Ag$_{2}$CuFeF$_{7}$ (C2/c) was studied in r2SCAN+U, where its isochoric heat capacity C$_{V}$ at T = 50 K equals 75 J/(mol K), its isochoric heat capacity C$_{V}$ at T = 100 K equals 143 J/(mol K), its isochoric heat capacity C$_{V}$ at T = 200 K equals 213 J/(mol K), its isochoric heat capacity C$_{V}$ at T = 298 K equals 241 J/(mol K), its isochoric heat capacity C$_{V}$ at T = 600 K equals 265 J/(mol K) and its isochoric heat capacity C$_{V}$ at T = 1000 K equals 271 J/(mol K). Ca$_{6}$Al$_{7}$ (R$\bar{3}$m) was studied in r²SCAN, where its hull distance equals 94 meV atom⁻¹, its atomization energy per atom equals 3.11 eV atom⁻¹, its density of states at the Fermi level equals 0.54 per eV per atom, its γ$_{band}$ equals 16.6 mJ/(mol K²) and its crystal density equals 2.24 g cm⁻³.